orthorhombic TiPdAg$_2$ [Pmmn] by GGA-PBEsol -> resistivity ρ at 300 K 26.5 uOhm cm
cubic Li$_2$PdAl [F$\bar{4}$3m] by GGA-PBEsol -> resistivity ρ at 300 K 7.3 uOhm cm